First-principles data

At the DFT-r2SCAN level, Ag₄In₃ (I4/mmm) shows a CIELAB lightness L* of 89, an a* (CIELAB colour) of 2, a b* (CIELAB color) of -2 and a CIE 1976 a,b chroma of 3.
According to DFT-r2SCAN, CuIn2SbO6 (R3) has a CIELAB lightness L* of 40, an a* (CIELAB colour) of 0.00, a b* (CIELAB color) of -2 and a CIE 1976 a,b chroma of 2.
At the r2SCAN+rVV10 level, LaSb2 (Cmce) shows a CIELAB lightness L* of 69, an a* (CIELAB colour) of 5, a b* (CIELAB color) of -2 and a CIE 1976 a,b chroma of 5.
According to DFT-r2SCAN, Ni₃IrZn₄ (Pmmm) has a CIELAB lightness L* of 81, an a* (CIELAB colour) of -3, a b* (CIELAB color) of 10 and a CIE 1976 a,b chroma of 10.
According to DFT-r2SCAN, Pd₇InP₂ (I4/mmm) has a CIELAB lightness L* of 81, an a* (CIELAB colour) of 1, a b* (CIELAB color) of 9 and a CIE 1976 a,b chroma of 9.
According to DFT-r2SCAN, Ag₄SbSe (P4/mmm) has a CIELAB lightness L* of 66, an a* (CIELAB colour) of 3, a b* (CIELAB color) of 4 and a CIE 1976 a,b chroma of 5.
At the DFT-r2SCAN level, La₃Cu₂In₃ (P6̄2m) shows a CIELAB lightness L* of 80, an a* (CIELAB colour) of 0.00, a b* (CIELAB color) of 6 and a CIE 1976 a,b chroma of 6.
According to DFT-r2SCAN, Zn₂Ga₂Al₃ (C2/m) has a CIELAB lightness L* of 95, an a* (CIELAB colour) of 0.00, a b* (CIELAB color) of -1 and a CIE 1976 a,b chroma of 1.
At the DFT-r2SCAN level, Zr₃C (Immm) shows a CIELAB lightness L* of 73, an a* (CIELAB colour) of 1, a b* (CIELAB color) of -1 and a CIE 1976 a,b chroma of 1.
At the DFT-r2SCAN level, Zr2Ir3Al9 (Cmcm) shows a CIELAB lightness L* of 77, an a* (CIELAB colour) of 2, a b* (CIELAB color) of 2 and a CIE 1976 a,b chroma of 3.
At the DFT-r2SCAN level, ScPSe (Pnma) shows a CIELAB lightness L* of 72, an a* (CIELAB colour) of -1, a b* (CIELAB color) of -2 and a CIE 1976 a,b chroma of 2.
According to DFT-r2SCAN, Ba₄PdAg₃ (Pmm2) has a CIELAB lightness L* of 74, an a* (CIELAB colour) of 0.00, a b* (CIELAB color) of 6 and a CIE 1976 a,b chroma of 6.